DFT results

formula  method  remark  result
amorphous Al19.1Hf16.7Si2Zr2O40.3N19.9  r2SCAN+rVV10  a learned potential made the glass; this method failed its lab check; its conductivities tend to be low  Allen-Feldman thermal conductivity (100 K) 0.340 W/(m K); Allen-Feldman thermal conductivity (150 K) 0.503 W/(m K); Allen-Feldman thermal conductivity (200 K) 0.635 W/(m K); Allen-Feldman thermal conductivity (250 K) 0.736 W/(m K); Allen-Feldman thermal conductivity (400 K) 0.910 W/(m K); Allen-Feldman thermal conductivity (500 K) 0.967 W/(m K)
amorphous Ge34Se30Te26S10  r2SCAN+rVV10  a learned potential made the glass; this method failed its lab check; its conductivities tend to be low  Allen-Feldman thermal conductivity (600 K) 0.145 W/(m K)
amorphous Si32.1Y5.6Mg2.4O30N30  r2SCAN+rVV10  a learned potential made the glass; this method failed its lab check; its conductivities tend to be low  Allen-Feldman thermal conductivity (600 K) 1.24 W/(m K)
amorphous Si20.2Al12.5Mg4O63.2  r2SCAN+rVV10  a learned potential made the glass; this method failed its lab check; its conductivities tend to be low  Allen-Feldman thermal conductivity (100 K) 0.460 W/(m K); Allen-Feldman thermal conductivity (150 K) 0.664 W/(m K); Allen-Feldman thermal conductivity (200 K) 0.808 W/(m K); Allen-Feldman thermal conductivity (250 K) 0.912 W/(m K); Allen-Feldman thermal conductivity (400 K) 1.09 W/(m K); Allen-Feldman thermal conductivity (500 K) 1.15 W/(m K)